According to band alignment in G0W0 (on r2SCAN's bands), the (101) surface of Pb3GeO5 (P21) has a surface ionisation energy by G0W0 of 6.43 eV and a surface electron affinity by G0W0 at the most stable face of 2.62 eV. At the band alignment in G0W0 (on r2SCAN's bands) level, ordered Ba0.5Sr0.5Be2N2(001) (P4/nbm) shows a surface ionisation energy by G0W0 of 2.38 eV and a surface electron affinity by G0W0 at the most stable face of -0.73 eV. According to band alignment in G0W0 (on r2SCAN's bands), the (0001) surface of SiS2 (P63mc) has a surface ionisation energy by G0W0 of 7.52 eV and a surface electron affinity by G0W0 at the most stable face of 5.00 eV. Experiment gives GaN (P63mc) a surface ionisation energy of 7.5 eV (p-type; sum of electron affinity and band gap). Experiment gives GaN (wurtzite, P63mc) a surface electron affinity of 4.1 eV (298 K). According to band alignment in G0W0 (on r2SCAN's bands), gallium nitride(001) (P4/nmm) (remark: a learned potential puts a cut that couldn't be used 0.05 J/m² lower; the crystal distorts in a learned potential) has a surface ionisation energy by G0W0 of 7.08 eV and a surface electron affinity by G0W0 at the most stable face of 4.83 eV.